Computed values

MACE-MPA-0 (machine-learned potential) run on NiAuIn in Imma finished: volume = 19.0 Å³/atom
DFT (PBEsol) run on HfV3P2 in I4mm, No. 107, (110) plane strained biaxially by -0.75% finished: volume = 13.5 Å³/atom
DFT (PBEsol) run on Si3GeN4 in Pm, No. 6 finished: volume = 13.0 Å³/atom
MACE-MPA-0 (machine-learned potential) run on KCrS2O8 in P-3 finished: volume = 14.3 Å³/atom
r2SCAN meta-GGA run on PrNi2B2C in I4/mmm, No. 139 finished: volume = 11.4 Å³/atom
r2SCAN+U run on Na2InMoF8 in Cmmm, No. 65 finished: volume = 14.2 Å³/atom
r2SCAN meta-GGA run on Ca2AgTaO6 in P2_1/m, No. 11 finished: volume = 12.9 Å³/atom
r2SCAN+rVV10 run on KAg3HfS4 in P-43m, No. 215 finished: volume = 26.7 Å³/atom
r2SCAN meta-GGA run on BaCaZn2 in P4/mmm, No. 123 finished: volume = 28.9 Å³/atom
r2SCAN meta-GGA run on Sr2CaTi3O9 in P1, No. 1 finished: volume = 11.7 Å³/atom
r2SCAN+rVV10 run on AgCd2AlTe4 in I-42m, No. 121 finished: volume = 32.4 Å³/atom
DFT (PBEsol) run on MgZnIn4O8 in F-43m, No. 216 finished: volume = 12.7 Å³/atom
r2SCAN meta-GGA run on BeB2C2 in Pnnm, No. 58 finished: volume = 7.6 Å³/atom
r2SCAN+rVV10 run on ZnGaAlSiN4 in Pc, No. 7 finished: volume = 10.5 Å³/atom
DFT (PBEsol) run on MgPbSnTe3 in P3m1, No. 156, under uniaxial strain of -1.5% in the [0001] direction finished: volume = 30.1 Å³/atom
r2SCAN+rVV10 run on La2YP3 in I4/mmm finished: volume = 26.1 Å³/atom